DFT results

CaAu5 (No. 191) | PET-OMAD-S (machine-learned potential) | conventional cell volume: 120.2 Å³ | number of formula units Z: 1
SrMoF6 (No. 225) | DFT (PBEsol) | unit-cell volume (Z = 4): 657.5 Å³
PtSi4 (No. 68) | MS-B86bl | cell volume V (Z = 4): 302.0 Å³
L11 PtCo | CHGNet 0.3.0 (machine-learned potential) | volume of the unit cell (hexagonal axes): 81.67 Å³ | number of formula units Z: 3 | volume per atom: 13.61 Å³
LuCd4O(BO3)3 (Cm) | r2SCANh | unit cell volume: 420.1 Å³ | number of atoms in the cell: 36 | volume per atom: 11.67 Å³
Th3Co3Sb4 (No. 220) | r2SCAN+rVV10 | unit cell volume: 882.4 Å³ | number of atoms in the cell: 40
MgVF6 (No. 8) | r2SCAN meta-GGA | unit cell volume (48 atoms): 639.0 Å³ | volume per atom: 13.31 Å³
CsCd2Zn2Sb3 (No. 194) | r2SCAN+rVV10 | cell volume (Z = 2): 490.1 Å³
Nb (No. 225) | DFT (PBE) | unit cell volume (4 atoms): 74.81 Å³
MgAlSi (Pnma) | r2SCAN meta-GGA | unit cell volume: 209.4 Å³ | number of formula units Z: 4
Fe3CoPtNi (No. 99) | DFT (PBEsol) | unit cell volume (Z = 1): 71.14 Å³
Pb2TiSnO6 (No. 25) | DFT (PBE) | unit cell volume (Z = 1): 138.1 Å³ | volume per atom: 13.81 Å³
HfCrSi2C4 (No. 156) | r2SCAN meta-GGA | cell volume V (Z = 1): 95.04 Å³
Hf2Ti2N (No. 65) | PET-OMat-S (machine-learned potential) | cell volume: 166.3 Å³ | number of formula units Z: 2
K2Si4S9 (No. 1) | r2SCAN meta-GGA | unit-cell volume: 353.1 Å³ | number of atoms in the cell: 15
MgGeO3 (No. 99) | PET-OMat-S+D3(BJ) (machine-learned potential) | volume of the unit cell: 57.74 Å³ | number of formula units Z: 1